CoFe6Ge in No. 166, j: 1.5, double counting: fixed, bands: r2scan, kelvin: 600
functional: r2SCAN+DMFT at 600 K with J = 1.5 eV and a fixed double counting
resistivity's change with a tenth of the assumed scattering rate: 2 %
paramagnet's power factor at 600 K by DMFT: 0.1 μW/(cm K²)
paramagnet's electronic thermal conductivity at 600 K by DMFT: 10.0 W/(m K)